Task: estimate the r2SCAN with HSE06 band edges result for a F_O center in orthorhombic Rb2Li14Pb3O14 (space group Immm, #71) (8m position, fractional coordinates 0.29, 0, 0.25, growth conditions minimizing the defect's E_f) (remark: further charges may be stable).
Answer: formation energy with Fermi level in mid gap 0.28 eV

Task: estimate the r2SCAN+rVV10 with HSE06 band edges result for a Hf_Dy center in monoclinic Na3DyCl6 (space group P2_1/c, #14) (growth conditions giving the lowest defect formation energy) (remark: further charges may be stable).
Answer: formation energy with Fermi level in mid gap -0.62 eV